DFT results

compound & symmetry & theory & result \\
\hline
SrB2S4 & Cccm & HSE & unit cell volume 549.9 Å³; number of formula units Z 4; volume per atom 19.64 Å³ \\
CuZnS2 & R3m & r²SCAN & unit cell volume (hexagonal axes) 656.6 Å³; number of atoms in the cell 36 \\
monoclinic indium(II) selenide & - & PBE+D3(BJ) & unit cell volume (Z = 4) 205.9 Å³ \\
Cd3ZnSeTe3 & P3m1 & GGA-PBEsol & unit cell volume (8 atoms) 249.3 Å³; volume per atom 31.17 Å³ \\
MnFe3Co3 & R3m & MEAM (force field) & unit cell volume (hexagonal axes, 21 atoms) 242.6 Å³; volume per atom 11.55 Å³ \\
In4NP2As & C2 & GFN1-xTB (tight binding) & unit cell volume (Z = 4) 766.1 Å³ \\
VSn2S2Se4 & Cm & rVV10 & unit cell volume 436.7 Å³; number of atoms in the cell 18 \\
BiTiO3 & Pm-3m & r²SCAN & unit cell volume (5 atoms) 61.29 Å³; volume per atom 12.26 Å³ \\
Cs2SrTaO4F & Cmcm & r²SCAN & unit cell volume 764.3 Å³; number of atoms in the cell 36 \\
BaInBi & P3m1 & r2SCANh & unit cell volume (Z = 1) 113.8 Å³ \\
Nb2W3C2N3 & P-6m2 & GGA-PBEsol & unit cell volume (Z = 1) 104.5 Å³ \\
Cs2KCdF6 & C2/m & HISS & unit cell volume (20 atoms) 404.9 Å³ \\
Ni4BC & I422 & HSE & unit cell volume 101.1 Å³; number of atoms in the cell 12 \\
Ca4BiBr5 & Cmmm & r2SCAN+rVV10 & unit cell volume 657.6 Å³; number of atoms in the cell 20 \\
Zr3ZnAl2 & P4/mmm & AM05 & unit cell volume 110.6 Å³; number of formula units Z 1 \\
Ir2MoO7 & P21/c & r2SCAN+rVV10 & unit cell volume 891.2 Å³; number of formula units Z 8; volume per atom 11.14 Å³ \\
C6H5ClN2 & P-1 & PET-MAD-S 1.6+D3(BJ) (machine-learned potential) & unit cell volume 320.4 Å³; number of atoms in the cell 28 \\
Ba2SrAl2As4 & C2/m & r²SCAN & unit cell volume 511.3 Å³; number of formula units Z 2 \\
LiV2O4 & P2_1/m & MACE-MPA-0 (machine-learned potential) & unit cell volume (14 atoms) 165.9 Å³ \\
Mo15Co & Pm-3m & GGA-PBEsol & unit cell volume (Z = 1) 241.3 Å³; volume per atom 15.08 Å³ \\
ZrMoAl6 & P4/mmm & MACE-MPA-0 (machine-learned potential) & unit cell volume 127.0 Å³; number of formula units Z 1 \\
MgHg2ZnS4 & R3m & HSE & unit cell volume (hexagonal axes) 565.5 Å³; number of formula units Z 3 \\
CsAuCuCl3 & Ama2 & PET-MAD-S 1.6 (machine-learned potential) & unit cell volume 690.6 Å³; number of atoms in the cell 24; volume per atom 28.78 Å³ \\
Sc2FeAl4Sn2 & I4/mmm & MS-PBEl & unit cell volume (18 atoms) 342.9 Å³; volume per atom 19.05 Å³ \\